Calculated properties

When tetragonal Sr2CaZn3 (P4/mmm, tetragonal) is calculated with r²SCAN, the volume of the unit cell is 165.9 Å³ and the number of atoms in the cell is 6.
When hexagonal Zr4Al3C6 (P63/mmc, hexagonal) is calculated with GGA-PBEsol, the volume of the unit cell is 315.7 Å³, the number of atoms in the cell is 26 and the volume per atom is 12.14 Å³.
We ran r²SCAN+D3(BJ) on trigonal CaMg2As2 (P-3m1, trigonal) and found that its volume of the unit cell is 114.4 Å³, its number of atoms in the cell is 5 and its volume per atom is 22.88 Å³.
We ran rVV10 on monoclinic Li3AlGa2S3Se3 (Cm, monoclinic) and found that its volume of the unit cell (Z = 2) is 439.8 Å³.
When orthorhombic Y2HfO5 (Pnma, orthorhombic) is calculated with r²SCAN, the volume of the unit cell is 453.8 Å³ and the number of formula units Z is 4.
When LiScHf4Zr15O39 (P1) is calculated with r²SCAN, the volume of the unit cell (Z = 1) is 705.0 Å³ and the volume per atom is 11.75 Å³.
When Hf2O (P-3m1) is calculated with PET-OMAD-S (machine-learned potential), the volume of the unit cell is 45.00 Å³ and the number of atoms in the cell is 3.
When trigonal SrAs2O6 (P-31m, trigonal) is calculated with r²SCAN, the volume of the unit cell (Z = 1) is 112.2 Å³ and the volume per atom is 12.47 Å³.
We ran r²SCAN on orthorhombic NaAlSTe (Pmm2, orthorhombic) and found that its volume of the unit cell (Z = 1) is 112.4 Å³.
When tetragonal Lu2BiO2 (I4/mmm, tetragonal) is calculated with r²SCAN, the volume of the unit cell (Z = 2) is 190.0 Å³.
When orthorhombic ordered W0.5Mo0.5Se2 (Pmmn, orthorhombic) is calculated with r²SCAN+D3(BJ), the volume of the unit cell is 246.1 Å³ and the number of atoms in the cell is 12.
We ran PET-OMat-S (machine-learned potential) on tetragonal NaHgSb (P4/nmm, tetragonal) and found that its volume of the unit cell is 172.4 Å³, its number of formula units Z is 2 and its volume per atom is 28.73 Å³.
We ran DFT-LDA on monoclinic TiCl4 (C2/c, monoclinic) and found that its volume of the unit cell is 442.1 Å³, its number of atoms in the cell is 20 and its volume per atom is 22.10 Å³.
We ran GGA-PBE on orthorhombic InTaSe4 (Cmmm, orthorhombic) and found that its volume of the unit cell (12 atoms) is 321.2 Å³.
We ran r²SCAN on TiFeCoSn (R-3m) and found that its volume of the unit cell (hexagonal axes) is 337.2 Å³ and its number of atoms in the cell is 24.
We ran GGA-PBEsol on ZrGaSe (P4/nmm) and found that its volume of the unit cell (Z = 2) is 112.4 Å³.